First-principles data

[PBE+rVV10L] MgP2S6Ti (#5), 2D sheet, 2-layer stack (remark: not the ground state; doubtful: it includes the strain energy of another functional's geometry): cleavage energy E_cl = 0.21 J m-2
[MACE-MPA-0+D3(BJ) (machine-learned potential)] 2H-GaS, 2D sheet, 1 ML: cleavage energy E_cl = 0.32 J m-2
[rev-vdW-DF2] alpha-SnS (Pnma), sheet, 1 layer: cleavage energy E_cl = 0.51 J m-2
[PBE+D3] alpha-OSn, 2D sheet, 2-layer stack: cleavage energy E_cl = 0.40 J m-2
[PET-OMAD-S+D3(BJ) (machine-learned potential)] Hf2S5Se3Zr2 (#8), 2D sheet, 2-layer stack: cleavage energy E_cl = 0.72 J m-2
[rev-vdW-DF2] OPb (#31), 2D sheet, 2-layer stack: cleavage energy E_cl = 0.29 J m-2
[r²SCAN+D3(BJ)] HLiO (#129), 2D sheet, 3-layer stack: cleavage energy E_cl = 0.46 J m-2
[LDA] ordered Hf0.5Zr0.5S2 (#12), 2D sheet, 4-layer stack: cleavage energy E_cl = 0.26 J m-2
[PET-OMAD-S+D3(BJ) (machine-learned potential)] beta-InSe (P63/mmc), sheet, 1 layer: cleavage energy E_cl = 0.49 J m-2
[r²SCAN+rVV10] MoReS4 (#6), 2D sheet, 2-layer stack: cleavage energy E_cl = 0.42 J m-2
[PET-OMAD-S+D3(BJ) (machine-learned potential)] rhombohedral Bi2Se3, 2D sheet, 2-layer stack: cleavage energy E_cl = 0.65 J m-2
[MACE-MPA-0+D3(BJ) (machine-learned potential)] ordered Sb2Se1.5Te1.5 (#6), 2D sheet, 1 ML: cleavage energy E_cl = 0.47 J m-2
[PBE+D3(BJ)] ordered In0.75Ga0.25Te (#6), 2D sheet, 2-layer stack: cleavage energy E_cl = 0.33 J m-2
[PET-OMat-S+D3(BJ) (machine-learned potential)] MoSSe (#8), 2D sheet, 1 ML: cleavage energy E_cl = 0.52 J m-2
[optB88-vdW] 1T-PtSe2, 2D sheet, 4-layer stack (remark: doubtful: it includes the strain energy of another functional's geometry): cleavage energy E_cl = 0.39 J m-2
[PET-MAD-S 1.6+D3(BJ) (machine-learned potential)] InGaSe2 (R3m), sheet, 1 layer: cleavage energy E_cl = 0.30 J m-2
[r²SCAN+rVV10] GeIn2Te4 (#166), 2D sheet, 1 ML: cleavage energy E_cl = 0.28 J m-2
[rev-vdW-DF2] HfSTe (#156), 2D sheet, 3-layer stack: cleavage energy E_cl = 0.32 J m-2
[PBE+D3] ZnSnBr6 (R3), sheet, 3 layers: cleavage energy E_cl = 0.21 J m-2
[PBE+D3(BJ)] BrPPt2 (#160), 2D sheet, 3-layer stack: cleavage energy E_cl = 0.56 J m-2
[PBE+D3(BJ)] Hf2S6Zr (#12), 2D sheet, 2-layer stack: cleavage energy E_cl = 0.41 J m-2
[optB88-vdW] ordered W0.5Mo0.5Te2 (#6), 2D sheet, 2-layer stack (remark: doubtful: it includes the strain energy of another functional's geometry): cleavage energy E_cl = 0.28 J m-2
[PBE+D3(BJ)] 1T-Se2Ti, 2D sheet, 3-layer stack: cleavage energy E_cl = 0.61 J m-2
[LDA] α-GeSe (Pnma), sheet, 1 layer: cleavage energy E_cl = 0.43 J m-2
[MACE-MPA-0+D3(BJ) (machine-learned potential)] BiSbSeTe2 (#6), 2D sheet, 1 ML: cleavage energy E_cl = 0.43 J m-2
[PBE+D3] Bi2Te3 (#166), 2D sheet, 1 ML: cleavage energy E_cl = 0.38 J m-2
[PET-OMat-S+D3(BJ) (machine-learned potential)] CrGeTe3 (#148), 2D sheet, 1 ML: cleavage energy E_cl = 0.42 J m-2
[MACE-MPA-0+D3(BJ) (machine-learned potential)] Hf2Se6Zr (#162), 2D sheet, 4-layer stack: cleavage energy E_cl = 0.47 J m-2
[rev-vdW-DF2] SSeW (#44), 2D sheet, 2-layer stack: cleavage energy E_cl = 0.40 J m-2
[r²SCAN+D3(BJ)] BiSbSe2Te (R3m), sheet, 1 layer: cleavage energy E_cl = 0.34 J m-2
[PBEsol+D3(BJ)] BiSbTe3 (#160), 2D sheet, 2-layer stack (remark: doubtful: it includes the strain energy of another functional's geometry): cleavage energy E_cl = 0.73 J m-2
[PET-OMat-S+D3(BJ) (machine-learned potential)] PtS4Sn (#10), 2D sheet, 3-layer stack: cleavage energy E_cl = 0.45 J m-2